Simulation summary

Ag$_3$MoO$_3$F$_3$ (R3) by r²SCAN -> E(VB) − E(VB−1) 0.17 eV
TlCaPS$_4$ (P2$_1$/m) by r2SCAN+rVV10 -> ΔE$_f$ -1.06 eV per atom
MgSn$_2$O$_3$ (Pnma), (101) face, terminated by Sn (out of SnO) over O (out of Sn$_2$O), Sn, O, Mg, O, 2 Sn (out of Sn$_2$O), O (out of SnO) and O, from the bulk band edges by r²SCAN -> surface ionization energy 4.98 eV
HoRu4B4 (holmium ruthenium boride) (I4_1/acd) by r²SCAN -> g(E$_F$) 0.77 per eV per atom
K$_3$CaHP$_2$O$_8$ (C2/m) by r²SCAN -> Ca-site V$_{zz}$ 0.39 ×10²¹ V/m², electric field gradient asymmetry η at the calcium nucleus 0.88, modulus of the calcium nuclear quadrupole coupling e²Qq/h 0.389 MHz, max. NQR freq. (Ca) 0.077 MHz, H-site V$_{zz}$ 0.28 ×10²¹ V/m², electric field gradient asymmetry η at the hydrogen nucleus 0.98
KYMgS3 (P21/m) by HSE -> calculated bandgap 3.75 eV
ZrS$_2$ (0001) [P-3m1] grown on DyNiSb (110) [F-43m] by r2SCAN+rVV10 -> work of separation 1.16 J/m2, closest atomic contact across the interface 2.24 Å, interfacial dipole energy 1.84 eV
La8CuSn2 (C2/m) by r²SCAN -> total magnetic moment per atom 0.00 μB per atom